When InErCaCl<sub>6</sub> (P-31c, #163) is calculated with r²SCAN+rVV10, the density-of-states mass of conduction electrons is 3.0 m_e, the N<sub>C</sub> (300 K) is 1.3e+20 cm⁻³, the ΔE to next CB is 0.00 eV, the effective hole mass is 1.0 m_e, the valence band DOS mass is 1.0 m_e and the effective valence band density of states (300 K) is 2.5e+19 cm⁻³.

When the (001) surface of Ba8Ca7HgMo8F56 (P1) is calculated with r²SCAN+U, the surface energy per unit area is 0.5 J m-2.